| compound | space group | functional | abs. cross section per particle volume (small sphere in water, 400–700 nm) [μm²/μm³] | abs. cross section per particle volume (small sphere in water, 700–1350 nm) [μm²/μm³] |
|---|---|---|---|---|
| orthorhombic BaMg₂Ga₃ | Cmcm, no. 63 | r2SCAN meta-GGA | 14 | 4.2 |
| SrLaAg2 | P4/mmm | r2SCAN meta-GGA | 31 | 8.6 |
| tetragonal SrRh₂Zn₂ | I4/mmm, no. 139 | r2SCAN meta-GGA | 16 | 5.2 |
| tetragonal YRu₄Sn₆ | I4̄2m, no. 121 | r2SCAN meta-GGA | 9.3 | 3.7 |